With r²SCAN, we obtain for ordered SrGe0.5Si0.5 (P21/m) a free-carrier plasma energy without interband screening of 2.41 eV, a minimum Drude plasma frequency over polarization directions of 1.48 eV, a lowest volume plasmon energy E_p of 11.98 eV, an α_s (opaque sample) of 63 %, a VLT (10 nm film) of 31 % and a hyperbolic spectral bandwidth Δ(ħω) of 0.00 eV.

Calculations on Y3MgSc3S8 (yttrium magnesium scandium sulfide) (R-3m) with r²SCAN yield a free-carrier plasma energy without interband screening of 4.39 eV, a minimum Drude plasma frequency over polarization directions of 4.27 eV, a lowest volume plasmon energy E_p of 2.12 eV, a width of the transparency window above the plasmon of 0.00 eV, a plasmonic quality factor −ε_1/ε_2 at 633 nm of 0.49 and an α_s (opaque sample) of 52 %.

With r²SCAN, we obtain for Sc6Pd5Cu (Immm) a free-carrier plasma energy without interband screening of 5.65 eV, a minimum Drude plasma frequency over polarization directions of 5.30 eV, a lowest volume plasmon energy E_p of 10.99 eV, a plasmonic quality factor −ε_1/ε_2 at 633 nm of 0.90, an α_s (opaque sample) of 37 % and a VLT (10 nm film) of 59 %.

Calculations on Th3Ge2 (thorium germanide) (P4/mbm) with r²SCAN yield a free-carrier plasma energy without interband screening of 3.08 eV, a minimum Drude plasma frequency over polarization directions of 2.88 eV, a lowest volume plasmon energy E_p of 14.84 eV, a plasmonic quality factor −ε_1/ε_2 at 633 nm of 0.18, an α_s (opaque sample) of 38 % and a VLT (10 nm film) of 21 %.

Calculations on Ta2InC (tantalum indium carbide) (P63/mmc) with r²SCAN yield a free-carrier plasma energy without interband screening of 4.56 eV, a minimum Drude plasma frequency over polarization directions of 3.22 eV, a lowest volume plasmon energy E_p of 18.78 eV, an α_s (opaque sample) of 47 %, a VLT (10 nm film) of 27 % and a hyperbolic spectral bandwidth Δ(ħω) of 0.00 eV.

With r²SCAN, we obtain for La2Pt4GeSb3 (P-4m2) a free-carrier plasma energy without interband screening of 3.97 eV, a minimum Drude plasma frequency over polarization directions of 2.95 eV, a lowest volume plasmon energy E_p of 14.54 eV, an α_s (opaque sample) of 47 %, a VLT (10 nm film) of 26 % and a hyperbolic spectral bandwidth Δ(ħω) of 0.00 eV.

With r²SCAN, we obtain for Pd3AuSn2 intermetallic (P-3m1) a free-carrier plasma energy without interband screening of 6.24 eV, a minimum Drude plasma frequency over polarization directions of 5.24 eV, a plasmonic quality factor −ε_1/ε_2 at 633 nm of 0.61, an α_s (opaque sample) of 35 %, a VLT (10 nm film) of 34 % and a hyperbolic spectral bandwidth Δ(ħω) of 0.00 eV.

Calculations on Ti4AgIn3 (I4/mmm) with r²SCAN yield a free-carrier plasma energy without interband screening of 2.69 eV, a minimum Drude plasma frequency over polarization directions of 1.50 eV, a lowest volume plasmon energy E_p of 13.32 eV, an α_s (opaque sample) of 46 %, a VLT (10 nm film) of 26 % and a hyperbolic spectral bandwidth Δ(ħω) of 0.00 eV.